tetragonal Ag₂BrCl₃Na₂ (P4/mmm) by DFT-HSE06 (remark: doubtful: it includes the strain energy of another functional's geometry) -> mixing energy relative to Na₄Cl₃Br and Ag₄Cl₃Br in the Pm3̄m structure 3.293 meV/atom